TiSn3S4Se4 in Pm was studied in vdW-DF-cx, where its N(E) within ~0.4 eV of E_F equals 0.254 states/eV per atom. Within MVS, the Ga_{Zn} defect (site 3 of 3) in In1 Zn12 in I4/mmm, #139 (doped with 8.33% gallium) is found to have a N(E) within ~0.4 eV of E_F of 0.307 states/eV per atom. Vanadium at the tantalum position in Al4 Co2 Ta1 Ti1 in P4mm, #99 (substitution level 1/4) was studied in vdW-DF3-opt1, where its N(E) within ~0.4 eV of E_F equals 0.744 states/eV per atom. La1 Ni2 O4 in C2/c, #15 was studied in DFT (PBEsol) (remark: doubtful: it relaxed to a cell whose proportions differ from the given one's by over 8%), where its N(E) within ~0.4 eV of E_F equals 0.611 states/eV per atom, its spin polarisation in the vicinity of the Fermi level equals -50.62 % and its maximum spin magnetic moment on a single atom equals 0.399 μ_B. Pt2Ni3TiAl6 in Amm2 was studied in DFT (PBEsol), where its N(E) within ~0.4 eV of E_F equals 0.473 states/eV per atom. Within SG4, cubic palladium diselenide is found to have a N(E) within ~0.4 eV of E_F of 0.561 states/eV per atom. As3 Bi1 Ga6 Sb2 in C2/m, #12 was studied in BEEF-vdW, where its N(E) within ~0.4 eV of E_F equals 0.461 states/eV per atom. Within DFT (PBEsol), Ge1 Ir4 Si3 Zr4 in Pm, #6 (uniaxial [100] strain of -1.5%) is found to have a N(E) within ~0.4 eV of E_F of 0.538 states/eV per atom, an elastic strain energy of 2.940 meV atom⁻¹ and a tension-positive uniaxial stress of -3.918 GPa. The Sn_{As} defect in As1 Pd5 V1 in P4/mmm, #123 (substitution level 1/4) was studied in DFT (PBEsol), where its N(E) within ~0.4 eV of E_F equals 0.747 states/eV per atom, its spin polarisation in the vicinity of the Fermi level equals 63.69 %, its total magnetization of the cell equals 6.721 μ_B and its maximum spin magnetic moment on a single atom equals 1.542 μ_B. Within WC, Re2 S5 Te3 W2 in P3m1, #156 (-2% (0001) biaxial strain) is found to have a N(E) within ~0.4 eV of E_F of 0.314 states/eV per atom. Within r²SCAN+SOC, a neutral Sr vacancy in SrPt2GaGe in P4/nmm (30-atom cell) is found to have a N(E) within ~0.4 eV of E_F of 0.521 states/eV per atom. Within DFT-LDA, Ag3SbTe4 in C2/m is found to have a N(E) within ~0.4 eV of E_F of 0.430 states/eV per atom. Within DFT-LDA, the neutral In_{As} defect (next to 4 Ga and 2 In) in As2 Ga3 In4 Sb5 in P1, #1 (supercell of 28 atoms) is found to have a N(E) within ~0.4 eV of E_F of 0.471 states/eV per atom. La1 Mg1 Sn2 in I-42m, #121 was studied in BLYP, where its N(E) within ~0.4 eV of E_F equals 0.334 states/eV per atom. Within DFT-LDA, the Zn_{Pd} defect in L12 TiPd3 (substitution level 1/24) is found to have a N(E) within ~0.4 eV of E_F of 1.171 states/eV per atom. Within r²SCAN+SOC, the N_{B} defect (9-fold site) in B4 Ba2 Pd5 in C2/m, #12 (substitution level 1/12) is found to have a N(E) within ~0.4 eV of E_F of 0.250 states/eV per atom. The Ti_{Nb} defect in Al3 Nb2 Pd1 in P63/mmc, #194 (substitution level 1/12) was studied in DFT-LDA, where its N(E) within ~0.4 eV of E_F equals 0.523 states/eV per atom. In substituting for Si (4-fold site) in La2Au4GaSi3 in C222 (1 in 9) was studied in HSE06 hybrid DFT, where its N(E) within ~0.4 eV of E_F equals 0.274 states/eV per atom. Within r2SCAN meta-GGA, Y4GeBiSe2 in P2/m is found to have a N(E) within ~0.4 eV of E_F of 0.269 states/eV per atom. Within SCAN+rVV10, Y3MnAl3Si2 in P-62m (remark: not the ground state) is found to have a N(E) within ~0.4 eV of E_F of 0.420 states/eV per atom, a spin polarisation in the vicinity of the Fermi level of -16.74 % and a maximum spin magnetic moment on a single atom of 3.015 μ_B. Within DFT-LDA, the neutral Fe_{Ir} defect in Co3 Fe1 Ir4 in I4/mmm, #139 (supercell of 32 atoms) is found to have a N(E) within ~0.4 eV of E_F of 1.460 states/eV per atom, a spin polarisation in the vicinity of the Fermi level of -0.32 % and a maximum spin magnetic moment on a single atom of 2.547 μ_B. Co1 Ge4 Pd1 Pt6 in Pm, #6 was studied in r2SCAN meta-GGA, where its N(E) within ~0.4 eV of E_F equals 0.322 states/eV per atom. Within DFT (PBEsol), Ge6 Si1 Sn5 in P3m1, #156 (-1% (0001) biaxial strain) is found to have a N(E) within ~0.4 eV of E_F of 0.095 states/eV per atom, an elastic strain energy of 2.358 meV atom⁻¹ and a mean in-plane normal stress in the tension-positive convention of -1.306 GPa. Hf1 N2 Sn2 Zr3 in P3m1, #156 was studied in DFT (PBEsol) (remark: doubtful), where its N(E) within ~0.4 eV of E_F equals 0.469 states/eV per atom.